{"formula": "tavorite-type FeSO4F", "sg": "C2/c", "case": "F diffusing interstitially, ion charge: -1, path: the easiest that leads in all three directions", "xc": "r2SCAN+U on a learned potential's paths", "migration barrier in all three directions [eV]": 0.43}
{"formula": "rhombohedral Bi2Te3", "case": "Bi vacancy hopping, ion charge: 3, path: the easiest that leads in all three directions", "xc": "r2SCAN+rVV10 on a learned potential's paths", "migration barrier in all three directions [eV]": 1.80}
{"formula": "Bi2Sr4O", "sg": "I4/mmm", "case": "Sr vacancy hopping, ion charge: 2, path: the easiest that leads in all three directions", "xc": "r2SCAN+rVV10 on a learned potential's paths", "migration barrier in all three directions [eV]": 1.36}
{"formula": "orthorhombic Sb2Se3", "case": "Se vacancy hopping, ion charge: -2, path: the easiest that leads in all three directions", "xc": "r2SCAN+rVV10 on a learned potential's paths", "migration barrier in all three directions [eV]": 1.23}